compound; space group; case; functional; remark; result
C16H26Cl4N2O8Pt; P-1; -; r2SCAN+rVV10 shifted to the HSE06 gap; -; "optical absorption edge at 1 μm⁻¹ (direct transitions only) 3.93 eV; calculated offset of the absorption onset above the band gap 0.22 eV; optical absorption edge at 10 μm⁻¹ (direct transitions only) 4.38 eV; linear absorption coefficient (direct transitions, 589 nm) 0.00 per μm; ideal solar cell efficiency for a 0.5 μm thick absorber with direct absorption only 0.1 %"
silver gold tin antimonide AgAuSn2Sb2; P-4m2; -; HISS; -; energy relative to the composition-weighted average of AgSnSb and AuSnSb in their F-43m forms -2.855 meV/atom
ordered MgTe0.5S0.5; P3m1; vacancy on the S sublattice (V(S)); DD-RSH-CAM; further charges may be stable; "charge-state transition level (2+/0) referenced to the VBM 1.68 eV; charge-state transition level (2+/0) under the CBM 1.41 eV; charge-state transition level (0/-) referenced to the VBM 3.00 eV; charge-state transition level (0/-) under the CBM 0.09 eV"
zinc gallium oxide ZnGa2O4; Imma; -; DFT (r2SCAN); -; "m_h* (∥ a) 0.84 m_0; hole effective mass along the b axis 12 m_0"
YSi; Cmcm; on the lattice of LuSi; DFT (r2SCAN); -; "DOS near E_F (about ±0.2 eV) 0.475 states/eV per atom; average electron speed at the Fermi level 4.578 10⁵ m/s"
Zn2Ge2As3P; C2; Al on Ge's site, in the growth that favours it most; r2SCAN with HSE06 band edges; -; "defect formation energy ΔH_D,q (q = 0, E_F = E_V) 0.57 eV; defect formation energy ΔH_D,q (q = -1, E_F = E_V) 0.59 eV"
Ti6PdPt; Pm-3; -; DFT (r2SCAN); -; "Ti-site V_zz 4.74 ×10²¹ V/m²; titanium electric field gradient (EFG) asymmetry parameter 0.20; Ti quadrupolar coupling constant C_Q (absolute value) 28.3 MHz; highest NQR transition frequency for Ti 6.04 MHz; Pd-site V_zz 0.52 ×10²¹ V/m²; palladium electric field gradient (EFG) asymmetry parameter 0.41"
Ag6VF12; R-3; -; DFT (r2SCAN); -; "Ag-site V_zz 3.95 ×10²¹ V/m²; silver electric field gradient (EFG) asymmetry parameter 0.75; V-site V_zz 2.91 ×10²¹ V/m²; vanadium electric field gradient (EFG) asymmetry parameter 0.00; V quadrupolar coupling constant C_Q (absolute value) 3.66 MHz; highest NQR transition frequency for V 0.785 MHz"